Calculated properties

Rb₃LiPu₂Se₆ (rubidium lithium plutonium selenide) (#12) by r²SCAN+rVV10 -> cohesive energy 3.86 eV atom⁻¹, ρ 5.60 g/cm3, formation energy with SOC -1.577 eV atom⁻¹
Ba₅CaTe₆ (barium calcium telluride) (#12) by HSE06 -> electronic part of the relative permittivity (εel) 5.39, refraction index 2.32, double refraction 0.002, sub-gap reflectivity R 0.158, αel 70.2 Å³ per formula unit
La₂MgNi₂ intermetallic (#127) by r²SCAN -> EFG tensor eigenvalue Vzz for La -2.64 ×10²¹ V/m², ηQ(La) 0.37, La NQCC (absolute value) 13.1 MHz, highest La NQR frequency 2.77 MHz, EFG tensor eigenvalue Vzz for Mg 0.63 ×10²¹ V/m², ηQ(Mg) 0.00
Er₂NiSn₆ intermetallic (#65) by r²SCAN -> EFG tensor eigenvalue Vzz for Ni -2.31 ×10²¹ V/m², ηQ(Ni) 0.03, Ni NQCC (absolute value) 9.04 MHz, highest Ni NQR frequency 4.52 MHz
SrMgNiF₆ (strontium magnesium nickel fluoride) (#163) by r²SCAN+U -> EFG tensor eigenvalue Vzz for F 4.52 ×10²¹ V/m², ηQ(F) 0.94
SrCaMgAg intermetallic (#216) by r²SCAN -> compression modulus 27 GPa
CaIn₄SnSe₈ (calcium indium tin selenide) (#160) by r²SCAN+rVV10 (remark: metallic, and in good metals electrons carry most of the heat) -> bulk modulus divided by modulus of rigidity 7.40, longitudinal acoustic velocity 3.45 km s⁻¹, transverse sound velocity 1.17 km s⁻¹, Debye sound velocity vD 1.33 km s⁻¹, ΘD 130 K, κ_min 0.35 W m-1 K-1
ZnCo₂O₄ (zinc cobalt oxide) (#227) by r²SCAN+U shifted to the HSE06 gap -> photon energy at which the direct absorption coefficient reaches 10 μm⁻¹ 4.26 eV, linear absorption coefficient (direct transitions, 589 nm) 0.00 per μm, ideal PCE at 0.5 μm absorber thickness (direct transitions only) 0.0 %
MgTaAu₆ intermetallic (#123) by PBEsol -> average volume per atom 17.2 Å³/atom
KCaIrH6 (F-43m) by r²SCAN -> EFG tensor eigenvalue Vzz for K 0.00 ×10²¹ V/m², EFG tensor eigenvalue Vzz for Ca 0.00 ×10²¹ V/m², EFG tensor eigenvalue Vzz for Ir 0.00 ×10²¹ V/m², EFG tensor eigenvalue Vzz for H 1.16 ×10²¹ V/m², ηQ(H) 0.02, H NQCC (absolute value) 0.080 MHz
α-Bi₂Mg₃ (#164), Al substitutional on Mg, Wyckoff position 2d (1/3, 2/3, 0.37) by r²SCAN+rVV10 with HSE06 band edges -> (+/0) CTL above the VBM 0.24 eV, donor ionization energy (+/0) 0.00 eV
amorphous Si58Al33Sr9 oxynitride with 50% N by r²SCAN+rVV10 (remark: a learned potential made the glass; this method failed its lab check; its conductivities tend to be low) -> Allen-Feldman thermal conductivity at 600 K 1.35 W m-1 K-1
Ti₃Zn₂In intermetallic (#123) by r²SCAN -> EFG tensor eigenvalue Vzz for Zn -4.83 ×10²¹ V/m², ηQ(Zn) 0.00, Zn NQCC (absolute value) 14.3 MHz, highest Zn NQR frequency 4.28 MHz, EFG tensor eigenvalue Vzz for In -11.9 ×10²¹ V/m², ηQ(In) 0.00
La₆P₂N (#14) by r²SCAN+rVV10 -> n(La 5d) per atom summed over filled states 2.0, band center ε_5d − EF of occupied La states -1.72 eV, n(La 4f) per atom summed over filled states 0.2, band center ε_4f − EF of occupied La states -1.71 eV, n(P 3p) per atom summed over filled states 3.7, band center ε_3p − EF of occupied P states -2.81 eV
Ba₃Ga₅ intermetallic (#63) by r²SCAN -> ε′(633 nm) 4.1, imaginary part of the dielectric constant at a wavelength of 633 nm 17
Sr₃W₂O₉ (strontium tungsten oxide) (#15), H interstitial by r²SCAN with HSE06 band edges -> zero-phonon line for hole capture in charge state 0 3.68 eV, relaxation energy for hole capture in charge state 0 0.92 eV, average vibrational quantum for hole capture by a center of charge 0 83 meV, lower bound to the Huang-Rhys S factor for hole capture at a centre in charge state 0 11.1, classical hole capture barrier (q = 0) 2.05 eV, peak photon energy emitted if hole capture by the 0 charge state is radiative 2.76 eV
tetragonal TaO₂ (100) on a monoclinic AlGa₃N₄ (010) [wurtzite (11-20)] substrate by r²SCAN+rVV10 with HSE06 band edges (remark: this method failed a lab check: a barrier's change between two metals on one substrate) -> electron injection barrier 0.24 eV, hole injection barrier 3.49 eV
RhSbS (Pca21) by r²SCAN (remark: without LO-TO splitting) -> ω_max(Γ) 353 cm^-1
C₁₁H₂₁NO₇ (#4) by r²SCAN+rVV10 -> n-type DOS effective mass 9.9 m0, NC (300 K) 7.8e+20 cm⁻³, energy of the next conduction band above the lowest one 0.00 eV, hole effective mass 20 m0, hole density-of-states effective mass 12 m0, VB effective density of states at 300 K 1.1e+21 cm⁻³
CuThPO (#129) by r²SCAN -> Th–O nearest-neighbor distance 2.39 Å, Cu–P nearest-neighbor distance 2.40 Å
Al₂InRh₂NiHf₃ (#38) by r²SCAN -> unscreened plasma energy of the conduction electrons 2.96 eV, lowest unscreened intraband plasma energy over electric-field directions 1.66 eV, lowest plasmon excitation energy 15.56 eV, solar absorptance αs (opaque) 45 %, daylight transmittance of a 10 nm film 20 %, spectral extent of optical hyperbolicity 0.25 eV
NiRhCuIn intermetallic (#216) by r²SCAN -> L* (CIELAB colour) 80, colour parameter a* -2, CIE 1976 b* coordinate 6, chroma (C*ab) 6
Sr₂Ca₅Sn₃N₂ (strontium calcium tin nitride) (#65) by r²SCAN -> unscreened plasma energy of the conduction electrons 1.81 eV, lowest unscreened intraband plasma energy over electric-field directions 0.56 eV, lowest plasmon excitation energy 7.47 eV, solar absorptance αs (opaque) 62 %, daylight transmittance of a 10 nm film 39 %, spectral extent of optical hyperbolicity 0.00 eV
ZnAg₂GeSe₄ (#82) by r²SCAN -> ΔHf -0.40 eV atom⁻¹
orthorhombic MoO₃ (100)/rhombohedral NaInS₂ (101̄4) by r²SCAN+rVV10 -> separation work 0.430 J/m^2, minimum atom–atom distance between film and substrate 2.32 Å, interfacial dipole energy 0.768 eV
CsHgMoCl₆ (cesium mercury molybdenum chloride) (#149) by r²SCAN+U+rVV10 -> energy above the hull (EAH) 46 meV/atom, ρ 3.59 g/cm3, formation energy with SOC -1.344 eV atom⁻¹
Fe₂GaCl₈ (iron gallium chloride) (#8) by r²SCAN+U+rVV10 -> Fe–Cl nearest-neighbor distance 2.14 Å, Ga–Cl nearest-neighbor distance 2.29 Å
ZrTaCSn (#186) by PBEsol -> average DOS within approximately ±0.4 eV of the Fermi level 0.453 states/eV per atom
Y4AgBiS8 (R3m) by r²SCAN+rVV10 -> highest lattice vibrational frequency 355 cm^-1, zone-center wavenumber νLO of the highest longitudinal mode 352 cm^-1, ⟨ωph⟩ 180 cm^-1, Debye characteristic temperature from the first moment of the phonon spectrum 346 K, largest gap in the phonon spectrum 24 cm^-1, energy of zero-point lattice vibrations 33.6 meV/atom
CuGaSeS (I212121) by strained cells' stresses (r²SCAN) -> P-wave modulus M as provided to AMSET 124 GPa
CaInVF₆ (calcium indium vanadium fluoride) (#149) by r²SCAN+U -> in-plane (ab) hole effective mass 3.6 m0, c-axis hole mass mh,c 2.1 m0
Fe₈As (iron arsenide) (#139) by r²SCAN -> mean Bader charge on iron atoms 0.09 e, mean Bader charge on arsenic atoms -0.73 e